Calculated properties

CsSrScF$_{6}$ (Imma); r²SCAN shifted to the HSE06 gap; n$_{∞}$ 1.46; ε$_{∞}$ 2.12; real part of the complex refractive index at 589 nm 1.46; optical birefringence (λ → ∞) 0.025; birefringence (λ = 589 nm) 0.026; ν$_{d}$ 86
strontium orthogermanate (I4/mmm), at 300 K; DFT (r2SCAN); lattice thermal conductivity 9.6 W/m·K; isotope-pure lattice thermal conductivity (LTC) 9.7 W/m·K; lattice thermal conductivity at a grain size of 100 nm 6.1 W/m·K; lattice thermal diffusivity α$_{L}$ 3.7 mm²/s; volumetric specific heat at constant volume 2.59 MJ/(m³ K); anharmonic phonon linewidth as a percentage of phonon frequency (weighted by heat capacity) 2.2
GaAl3Sb4 (P-43m), electrons; HSE06 + SOC; thermoelectric power at 300 K and a carrier density of 1e+18 cm⁻³ -242 μV/K; thermoelectric power at 300 K and a carrier density of 1e+19 cm⁻³ -88 μV/K; thermoelectric power at 300 K and a carrier density of 1e+20 cm⁻³ -40 μV/K
TiV$_{2}$Ga (Cmcm); DFT (r2SCAN) (remark: With all its spins parallel, the crystal lies 5.4 meV per spin above this order in r2SCAN, which is far less than in the model. So its spins don't follow the model, and none of these values can be relied on); Curie–Weiss temperature -45 K
Ca$_{5}$Se$_{4}$S (Immm), at 600 K; r²SCAN+rVV10; Λ$_{median}$ of heat-carrying phonons 22 nm; median speed of heat-carrying phonons 2.7 km/s; median phonon lifetime (heat-carrying modes) 8.2 ps
(30$\bar{1}$) Cu$_{2}$In$_{2}$SeS$_{3}$ surface (C2); DFT (r2SCAN); surface formation energy 0.53 J m⁻²
Mg$_{2}$Pd$_{8}$Ag (C2/m); DFT (r2SCAN); imaginary part of the dielectric constant due to interband transitions at 3 eV 10; imaginary part of the dielectric constant due to interband transitions at 5 eV 5.2
Ti$_{5}$Si$_{3}$ in contact with Si(110), with In segregation; r²SCAN with HSE06 band edges (remark: this method failed its lab check); n-type Schottky barrier height 0.31 eV; p-type Schottky barrier height 0.81 eV